Calculated properties

crystal  space group  system  method  remark  result
Pt2Mg4LaCa  Amm2  -  r2SCAN meta-GGA  -  optical dielectric constant (real part, 633 nm) -7.0; imaginary permittivity ε″ at 633 nm 15
Ag2CuPSe4  I-4  -  r²SCAN + SOC  The undoped crystal's own electrons and holes change the coefficient by 10 μV/K or more up to 10¹⁸ per cm³ at 600 K and up to 10¹⁹ at 900 K, and the second set's often at heavier doping and lower temperature too. Those values, of which some even have their sign reversed, hang on the gap, and on giving electrons and holes the same relaxation time. r2SCAN usually makes a gap too narrow. HSE06 gives these bands a gap of 1.22 eV  Seebeck tensor component Saa at 600 K without doping -325 uV/K; Seebeck tensor component Saa at 900 K without doping -214 uV/K; c-axis Seebeck coefficient αc (undoped, T = 600 K) -351 uV/K; c-axis Seebeck coefficient αc (undoped, T = 900 K) -227 uV/K
GaMn3Ti3Ge2  P-62m  (20-21) face  r2SCAN meta-GGA  -  work function 4.24 eV
Fe5SiB2  I4/mcm  -  r2SCAN meta-GGA  -  E_f -0.27 eV per atom
Rh3LaSb  Cmcm  -  r2SCAN meta-GGA  -  number of electrons in occupied 5d states per La atom 2.1; occupied La 5d band centre relative to EF -2.57 eV; number of electrons in occupied 4f states per La atom 0.2; occupied La 4f band centre relative to EF -1.75 eV; number of electrons in occupied 4d states per Rh atom 8.4; occupied Rh 4d band centre relative to EF -2.47 eV
lithium hexafluorotitanate (Li2TiF6)  P-31m  -  vdW-DF2  -  K0 65 GPa
Mo3HfCs2O12  R32  -  r²SCAN+U  -  net magnetization 0.00 μ_B/atom
Ir2Bi5O12  C2/m  -  r2SCAN meta-GGA  -  C11 199 GPa; C12 76.2 GPa; C13 81.5 GPa; C22 242 GPa; C23 87.1 GPa; C33 167 GPa